Calculated properties

- La2CoHfO6 in P21/c: r2SCAN+U hole mass (at 20° from [101]) 4.8 m_e, hole mass (along b) 9.1 m_e, hole mass (at 15° from [10−1]) 22 m_e
- VOF3 in Cmc21: r2SCAN+rVV10 hole mass (along c) 8.7 m_e, hole mass (along b) 17 m_e, hole mass (along a) 37 m_e
- YHfF7 in P21: r2SCAN meta-GGA hole mass (along b) 7.2 m_e
- TiGeO3 in I4/m: r2SCAN+U+rVV10 hole mass (in the ab plane) 1.1 m_e, hole mass (along c) 1.9 m_e
- KNbMoO6 in P3: r2SCAN meta-GGA hole mass (in the ab plane) 7.6 m_e, hole mass (along c) 21 m_e
- C2H2BrN3Zn in P21/c: r2SCAN+rVV10 hole mass (at 20° from a) 7.9 m_e, hole mass (along b) 8.8 m_e, hole mass (at 20° from the normal to the ab plane) 20 m_e
- Rb2GeOSe2 in P-1: r2SCAN+rVV10 hole mass (at 21° from the normal to the ac plane) 1.2 m_e, hole mass (at 17° from a) 5.0 m_e, hole mass (at 16° from the normal to the ab plane) 7.2 m_e
- Ca3ZnP in Pnma: r2SCAN+rVV10 hole mass (along a) 1.7 m_e, hole mass (along b) 2.1 m_e, hole mass (along c) 2.3 m_e